Simulation summary

Formula	Space group	Theory	Net moment per formula unit [μB]
RbAgBi₂Se₄	#160	r²SCAN+rVV10	0.00
NaPTeO₅	#2	r2SCAN	0.00
Mg₂P₂Se₆	#163	HSE06+D3	0.00
NaCu₅S₃	#182	r2SCAN	0.00
Cu₂GeSe₂S	#44	HSE06	0.00
Rb₂LiTaO₄	#82	r²SCAN+rVV10	0.00
Y₂Co₄GaGe₃	#115	r2SCAN	0.00
AgIrF₇	#62	r2SCAN	0.00